DFT results

ZrWN2 (Pnma); r2SCAN; V/N 11 A^3/atom